Simulation summary

- Zn2BaSb2 (space group No. 62): HSEsol volume of the conventional unit cell (Z = 4) 538.8 Å³
- TcVBr4Cl2 (space group No. 5): r2SCAN+U volume of the conventional unit cell 450.7 Å³, number of formula units Z 2
- MgLa2O4 (space group No. 64): r2SCAN meta-GGA volume of the conventional unit cell 384.7 Å³, number of atoms in the cell 28, volume per atom 13.74 Å³
- Cs4HfTiCl12 (space group R-3m): DFT (PBE) volume of the conventional unit cell (hexagonal axes) 1793 Å³, number of formula units Z 3
- FeSi-type OsSi (space group P213): vdW-DF3-opt2 volume of the conventional unit cell (8 atoms) 109.0 Å³
- PbTi2O6 (space group P-31m): HSE06 hybrid DFT volume of the conventional unit cell (Z = 1) 101.4 Å³
- alpha-Cr2SrO4: r2SCAN+U volume of the conventional unit cell (Z = 4) 351.7 Å³
- TiTa8 (space group I4/mmm): r2SCAN meta-GGA volume of the conventional unit cell (18 atoms) 322.9 Å³, volume per atom 17.94 Å³
- β-Zr2N2S: PET-MAD-S 1.6 (machine-learned potential) volume of the conventional unit cell (Z = 2) 146.0 Å³, volume per atom 14.60 Å³
- beta-GaSe (space group P63/mmc): HSE06+D3 volume of the conventional unit cell (8 atoms) 200.2 Å³, volume per atom 25.03 Å³
- Hf2NiFeO6 (space group No. 146): SCAN+rVV10 volume of the conventional unit cell (hexagonal axes, Z = 3) 336.0 Å³
- KGe2VCl8 (space group No. 2): r2SCAN+U+rVV10 volume of the conventional unit cell (Z = 1) 304.3 Å³
- Ni3Mo2CoGeSi5 (space group No. 99): DFT (PBEsol) volume of the conventional unit cell (12 atoms) 149.2 Å³
- Ga4InP5 (space group No. 160): MACE-MPA-0+D3(BJ) (machine-learned potential) volume of the conventional unit cell (hexagonal axes) 640.5 Å³, number of formula units Z 3, volume per atom 21.35 Å³
- Al2RhIrFe2Hf2 (space group No. 115): HSE06 hybrid DFT volume of the conventional unit cell (Z = 1) 115.4 Å³
- Ga2Cu2Se3S (space group No. 5): AM05+U volume of the conventional unit cell 332.8 Å³, number of formula units Z 2
- SnZnCu2SeS3 (space group No. 8): HSE06 hybrid DFT volume of the conventional unit cell (16 atoms) 335.4 Å³
- RbAgH2I4 (space group I222): r2SCAN+D4 volume of the conventional unit cell (16 atoms) 539.9 Å³, volume per atom 33.74 Å³
- La4RhAg3 (space group Pmm2): PET-OMat-S (machine-learned potential) volume of the conventional unit cell (8 atoms) 222.4 Å³
- AlBeAsTe (space group No. 25): r2SCAN meta-GGA volume of the conventional unit cell (4 atoms) 91.48 Å³
- AlCo3YSi (space group No. 191): MACE-MPA-0 (machine-learned potential) volume of the conventional unit cell (12 atoms) 171.9 Å³
- Ag2BaSiSe4 (space group No. 40): r2SCAN+rVV10 volume of the conventional unit cell 852.2 Å³, number of atoms in the cell 32
- Cu2Sc (space group No. 139): r2SCAN meta-GGA volume of the conventional unit cell 88.95 Å³, number of atoms in the cell 6, volume per atom 14.82 Å³
- W2TaZrSi8 (space group No. 21): DFT (PBEsol) volume of the conventional unit cell 343.1 Å³, number of atoms in the cell 24
- Co5O8 (space group No. 216): DFT (PBEsol) volume of the conventional unit cell 504.0 Å³, number of formula units Z 4
- PdMg2 (space group Fm-3m): rev-vdW-DF2 volume of the conventional unit cell 247.2 Å³, number of formula units Z 4
- Ga3P2As (space group No. 119): PET-OMat-S (machine-learned potential) volume of the conventional unit cell 261.6 Å³, number of formula units Z 2
- PdMoW2 (space group No. 123): r2SCAN meta-GGA volume of the conventional unit cell 62.31 Å³, number of formula units Z 1, volume per atom 15.58 Å³
- monoclinic Ga2S3 (space group Cc): rVV10 volume of the conventional unit cell (20 atoms) 445.6 Å³
- CuPdPtFe (space group No. 216): DFT (PBEsol) volume of the conventional unit cell 213.0 Å³, number of formula units Z 4
- WTi5C6 (space group P-6m2): r2SCAN meta-GGA volume of the conventional unit cell 128.0 Å³, number of atoms in the cell 12
- YLa2Sb2 (space group No. 127): r2SCAN meta-GGA volume of the conventional unit cell 318.7 Å³, number of formula units Z 2, volume per atom 31.87 Å³